Computed values

SrRu2SiP (space group I4mm)
functional: LAK
D(E) averaged from about 0.4 eV below to about 0.4 eV above EF: 0.430 states/eV per atom

CdMoS2 (space group No. 187)
functional: r²SCAN
E_f: -0.69 eV atom⁻¹

HfSe2 (space group P-3m1)
functional: HSE06+D3
E_f: -1.53 eV atom⁻¹

ZnCl2, ultrathin sheet, biaxially strained in plane by -0.75%
functional: HSEsol
valence band maximum below the vacuum level: 8.71 eV

1L-MoSi2N4 in contact with gold(110)
functional: r2SCAN+rVV10
unrelaxed work of separation W_sep: 0.472 J/m²
interlayer distance: 2.92 Å
work function Φ of the contact: 5.037 eV
change in E_vac after adding the 2D layer: -0.845 eV

PtO2 (space group No. 64)
functional: r2SCAN+rVV10 shifted to the HSE06 gap
absorption threshold for vertical transitions at α = 1 μm⁻¹: 3.65 eV
calculated optical absorption onset relative to Eg: 0.55 eV
absorption threshold for vertical transitions at α = 10 μm⁻¹: 3.85 eV
direct absorption coefficient at 589 nm: 0.00 per μm
ideal solar cell efficiency for a 0.5 μm thick absorber with direct absorption only: 0.8 %

FrPdH2 (space group No. 63)
functional: HSE
calculated energy gap including spin-orbit interaction: 0.00 eV

ramsdellite TiO2, (100) facet, on: cation
functional: r2SCAN+U
Ead of H2O on a metal(loid) cation: -0.92 eV
Ead of NH3 on a metal(loid) cation: -1.12 eV
cation-site adsorption energy of H2O relative to that of NH3: 0.20 eV

Ba3Sr on amorphous ZrO2
functional: r2SCAN with HSE06 band edges
remark: a learned potential made the glass; doubtful
ΦBp: 4.341 eV

Hf4Rh5Ir (space group No. 12)
functional: r²SCAN
shear modulus: 78.7 GPa
Young's modulus of elasticity: 210 GPa
lateral contraction ratio ν: 0.34
mass per unit volume: 14.4 g/cc
bulk modulus −V(∂P/∂V): 212 GPa
universal elastic anisotropy index: 0.24

HgAu2SiTeSe3 (space group No. 8)
functional: HSE
calculated direct band gap: 0.63 eV

Cd2PCl2 (space group No. 14)
functional: r²SCAN
root-mean-square displacement of cadmium atoms along a at 298 K: 0.136 Å
√⟨u_b²⟩ of Cd at 298 K: 0.170 Å
rms displacement of Cd along c at 298 K: 0.161 Å
root-mean-square displacement of phosphorus atoms along a at 298 K: 0.103 Å
√⟨u_b²⟩ of P at 298 K: 0.098 Å
rms displacement of P along c at 298 K: 0.104 Å

ScPt2 (space group No. 141)
functional: r²SCAN
ħω_p (intraband, unscreened): 3.92 eV
smallest principal Drude plasma energy ħω_p: 2.64 eV
lowest plasmon energy: 12.16 eV
solar energy absorption of an opaque layer: 46 %
daylight transmission at 10 nm thickness: 18 %
energy width ΔE of the hyperbolic window: 0.00 eV

MnSc2Se2S2 (space group No. 8)
functional: r²SCAN
root-mean-square displacement of manganese atoms along a at 298 K: 0.108 Å
√⟨u_b²⟩ of Mn at 298 K: 0.120 Å
rms displacement of Mn along c at 298 K: 0.120 Å
root-mean-square displacement of scandium atoms along a at 298 K: 0.092 Å
√⟨u_b²⟩ of Sc at 298 K: 0.087 Å
rms displacement of Sc along c at 298 K: 0.085 Å

ordered PtSe0.25S0.75 (space group No. 115)
functional: HSE
calculated electronic band gap: 1.56 eV

Bi2CuTiS5 (space group Cmc21)
functional: r2SCAN+rVV10
average Bader volume of Bi: 22.3 Å3
average Bader volume of Cu: 12.3 Å3
average Bader volume of Ti: 9.4 Å3
average Bader volume of S: 23.5 Å3

V2NiAu (space group No. 123)
functional: r²SCAN
electric field gradient Vzz at V: 1.03 ×10²¹ V/m²
V quadrupolar asymmetry parameter ηQ: 0.93
size of the V NMR quadrupolar coupling CQ: 1.29 MHz
highest zero-field quadrupole resonance frequency of the V nuclei: 0.250 MHz
electric field gradient Vzz at Ni: -1.03 ×10²¹ V/m²
Ni quadrupolar asymmetry parameter ηQ: 0.00

YBiTe3 (space group No. 160)
functional: HSE
calculated electronic band gap: 1.45 eV

FrCaI3 (space group No. 194)
functional: r2SCAN+rVV10
valence-band hole effective mass within the ab plane: 0.98 m_e
mh* along c: 2.4 m_e

Lu2RuIr (space group No. 225)
functional: MACE-MPA-0 (machine-learned potential)
K0: 137 GPa

BaCaIrGa (space group No. 160)
functional: r2SCAN+rVV10
lightness (L*): 73
CIE a*: 1
yellowness (b*): -8
CIELAB chroma: 8

Mg6ZnIn (space group No. 187)
functional: r²SCAN
interstitial electron count per f.u.: 0.17

Mn4Al3Si5 (space group No. 5), double counting: fixed, bands: r2scan, kelvin: 600
functional: r2SCAN+DMFT at 600 K with a fixed double counting
smaller of the magnetic-ion shares of the valence and conduction band edge states in DMFT, taken as 0 when no gap exists or a wide band sets it: 0.00 %

YCuSb2 (space group No. 129), (001) facet, outermost layer 2 Sb, subsurface Y and, on the other side, outermost layer Y, subsurface Sb
functional: r²SCAN
average surface energy of the two slab faces: 0.93 J/m²
average isotropic surface stress (positive = tensile): -0.1 N/m